Simulation summary

spinel ZnCr2S4 (Fd-3m) | MACE-MPA-0 (machine-learned potential) | unit-cell volume: 1017 Å³ | number of atoms in the cell: 56
Ag<sub>2</sub>SbScSe<sub>4</sub> (#40) | MACE-MPA-0 (machine-learned potential) (remark: doubtful: it relaxed to a cell whose proportions differ from the given one's by over 8%) | unit-cell volume: 938.1 Å³ | number of formula units Z: 4
EuC<sub>2</sub> (#139) | HSE12s | unit-cell volume (6 atoms): 112.1 Å³
CuInSe2 (C2/m) | PET-MAD-S 1.6 (machine-learned potential) (remark: doubtful) | unit-cell volume (Z = 2): 161.4 Å³